{"formula": "Yb3YS6", "sg": "P21/m", "xc": "DFT-r2SCAN", "cell volume [Å³]": 450.2, "number of formula units Z": 2}
{"formula": "HfNbC2", "sg": "P4/mmm", "xc": "DFT-PBEsol", "cell volume (Z = 1) [Å³]": 46.22, "volume per atom [Å³]": 11.56}
{"formula": "CrF2", "sg": "P21/c", "xc": "vdW-DF2", "cell volume [Å³]": 84.42, "number of atoms in the cell": 6}
{"formula": "Sc2Hg3In3", "sg": "Pmmm", "xc": "DFT-r2SCAN", "cell volume [Å³]": 175.1, "number of atoms in the cell": 8}
{"formula": "PdHg", "sg": "P63/mmc", "xc": "DFT-r2SCAN", "cell volume [Å³]": 82.32, "number of formula units Z": 2}
{"formula": "NaCoGeO4", "sg": "P21/m", "xc": "DFT-r2SCAN", "cell volume (14 atoms) [Å³]": 154.7}
{"formula": "Mg3Se2S", "sg": "P-3m1", "xc": "DFT-r2SCAN", "cell volume [Å³]": 116.5, "number of atoms in the cell": 6}
{"formula": "LuBiGeWO8", "sg": "I-4", "xc": "DFT-r2SCAN", "cell volume (Z = 2) [Å³]": 292.3}
{"formula": "CaPt3P", "sg": "P4/nmm", "xc": "DFT-r2SCAN", "cell volume (Z = 2) [Å³]": 176.0}
{"formula": "Ag2MgGeSe4", "sg": "I-42m", "xc": "DFT-r2SCAN", "cell volume [Å³]": 414.2, "number of atoms in the cell": 16, "volume per atom [Å³]": 25.89}
{"formula": "V6PtAl", "sg": "Pm-3", "xc": "AM05", "cell volume (Z = 1) [Å³]": 106.9, "volume per atom [Å³]": 13.37}
{"formula": "NaMgBO3", "sg": "C2/c", "xc": "DFT-r2SCAN", "cell volume (Z = 4) [Å³]": 237.6}
{"formula": "La4SnPb3O4", "sg": "I4mm", "xc": "DFT-r2SCAN", "cell volume [Å³]": 577.8, "number of atoms in the cell": 24}
{"formula": "Ta5NbS6", "sg": "P-31m", "xc": "DFT-r2SCAN", "cell volume [Å³]": 184.0, "number of formula units Z": 1}
{"formula": "tetragonal LaOBiS2", "xc": "PBE+D3(BJ)", "cell volume (Z = 2) [Å³]": 225.0}
{"formula": "TiNb3Si8", "sg": "Cm", "xc": "MACE-MPA-0 (machine-learned potential)", "cell volume (24 atoms) [Å³]": 354.5, "volume per atom [Å³]": 14.77}